rhombohedral Sb(0001) on top of marcasite-type OsSb2(010)
functional: r2SCAN+rVV10
shortest distance across: 2.62 Å
interface dipole: -0.19 eV

P3221 SiO2(01-11) on F-43m InP(110)
functional: r2SCAN+rVV10
shortest distance across: 1.68 Å

body-centered cubic Nb(110) on top of monoclinic B4C(010)
functional: r2SCAN+rVV10
shortest distance across: 2.15 Å

tetragonal InGaAs2(100) [zincblende (110)] on top of cubic AlSb(100)
functional: r2SCAN+rVV10
shortest distance across: 2.40 Å
interface dipole: -0.641 eV

tetragonal NbRu(101) on top of cubic ZrO2(111)
functional: r2SCAN+rVV10
shortest distance across: 1.99 Å
interface dipole: 0.825 eV

Fm-3m Ag(100) on Pm-3m Mg3NF3(100)
functional: r2SCAN+rVV10
shortest distance across: 2.45 Å
interface dipole: 1.28 eV

L12 ThRh3(100) on top of t-ZrO2(001)
functional: r2SCAN+rVV10
shortest distance across: 2.04 Å
interface dipole: -0.02 eV

rhombohedral IrF3(0001) on top of cubic Si(111)
functional: r2SCAN+rVV10
shortest distance across: 1.66 Å

Fm-3m Cu(100) on Cmc21 Si2N2O(110)
functional: r2SCAN+rVV10
shortest distance across: 2.02 Å
interface dipole: -0.56 eV

hexagonal Zr(10-10) on top of orthorhombic YCrO3(110)
functional: r2SCAN+rVV10
shortest distance across: 2.08 Å
interface dipole: 0.308 eV

cubic BaMoO3(100) on top of monoclinic Ba2ZnO3(001)
functional: r2SCAN+rVV10
shortest distance across: 1.93 Å

half-Heusler TaRuSb(110) on top of rhombohedral BiAlO3(11-20)
functional: r2SCAN+rVV10
shortest distance across: 1.86 Å

orthorhombic NiGe(101) on top of antifluorite K2Te(110)
functional: r2SCAN+rVV10
shortest distance across: 2.57 Å
interface dipole: 2.17 eV

orthorhombic ScSi(010) on top of orthorhombic Cu3AsS4(010)
functional: r2SCAN+rVV10
shortest distance across: 2.16 Å
interface dipole: -2.41 eV

monoclinic Ni3Sn4(100) on top of rhombohedral AlF3(10-11)
functional: r2SCAN+rVV10
shortest distance across: 1.95 Å

β-Ta2N(11-2-1) on top of cubic PbS(110)
functional: r2SCAN+rVV10
shortest distance across: 2.44 Å